OsFeO₄ [Pnc2], couplings: orders-hse06, transition: Néel, kelvin: 300 / UppASD on a fit to orders in HSE06 / f_max of the magnon dispersion at 300 K: 48.5 THz / antiferromagnetic ordering temperature T_N taken for the spin dynamics: 1138 K